Task: estimate the PBEsol+D3(BJ) result for AsGaInSb (#160).
Answer: unit cell volume (hexagonal axes) 329.4 Å³ and number of atoms in the cell 12

Q: What does rev-vdW-DF2 give for Re2S4Se2V (#156)?
A: The volume of the conventional unit cell (9 atoms) is 173.2 Å³.

Task: estimate the DFT (PBEsol) result for yttrium vanadium boride (YVB4) (#191).
Answer: volume of the unit cell 56.84 Å³ and number of atoms in the cell 6

Task: estimate the r²SCAN+rVV10 result for cadmium beryllium telluride (Cd4BeTe5) (#82).
Answer: unit cell volume 633.2 Å³ and number of atoms in the cell 20

Task: estimate the DFT (LDA) result for S2Se3Sn5 (#166).
Answer: unit cell volume (hexagonal axes) 754.7 Å³ and number of formula units Z 3

Task: estimate the HSEsol result for B2NP (#31).
Answer: volume of the conventional unit cell 67.48 Å³ and number of formula units Z 2

Task: estimate the EAM (force field) result for PdFe (R-3m).
Answer: volume of the unit cell (hexagonal axes) 79.69 Å³ and number of atoms in the cell 6

Task: estimate the PET-OMAD-S (machine-learned potential) result for indium aluminum selenide (InAlSe2) (#15).
Answer: unit cell volume 401.0 Å³ and number of atoms in the cell 16

Task: estimate the hybrid DFT (HSE06) result for HfRu2B2 (I4/mmm).
Answer: conventional cell volume 120.3 Å³ and number of atoms in the cell 10

Q: What does DFT (PBE) give for CsNi3Sn3 intermetallic (#59)?
A: The cell volume V is 295.1 Å³ and the number of atoms in the cell is 14.

Q: What does rev-vdW-DF2 give for Bi2GeIn2S7 (#164)?
A: The volume of the conventional unit cell is 282.7 Å³, the number of formula units Z is 1 and the volume per atom is 23.56 Å³.

Task: estimate the DFT (r2SCAN) result for Ge2Si4V3 (#5).
Answer: volume of the conventional unit cell 236.3 Å³, number of formula units Z 2 and volume per atom 13.13 Å³

Q: What does r²SCAN+rVV10 give for CsHO (#36)?
A: The unit cell volume (Z = 4) is 214.0 Å³.

Task: estimate the DFT (r2SCAN) result for cobalt palladium sulfide (Co2PdS4) (#227).
Answer: unit cell volume (56 atoms) 867.4 Å³

Q: What does DFT (PBE) give for Cl6Cs2Sb (#225)?
A: The volume of the conventional unit cell is 1247 Å³ and the number of formula units Z is 4.

Task: estimate the PET-OMAD-S (machine-learned potential) result for Ga2NP (#156).
Answer: cell volume V 61.96 Å³, number of formula units Z 1 and volume per atom 15.49 Å³